Computed values

Cu4ZrO4 (P-1) | r2SCAN | magnetic moment 0.00 μB per formula unit
tetragonal Gd2Au3In5 (No. 115) | PBE+U | magnetic moment 0.00 μB per formula unit
Mo2C (I41/amd) | r2SCAN | magnetic moment 0.00 μB per formula unit
Fe5Ga (P-3m1) | BEEF-vdW (remark: another spin order may be lower) | magnetic moment 11.75 μB per formula unit
Mn2FeZn (P4/mmm) | HSE06 (remark: doubtful: it relaxed to a cell whose proportions differ from the given one's by over 8%) | magnetic moment 10.80 μB per formula unit
orthorhombic ScMnGe (No. 62) | HSE06 | magnetic moment 0.00 μB per formula unit
LaAgF4 (P4/mmm) | HSEsol | magnetic moment 0.00 μB per formula unit
orthorhombic Li2InBS3 (No. 62) | r2SCAN+rVV10 | magnetic moment 0.00 μB per formula unit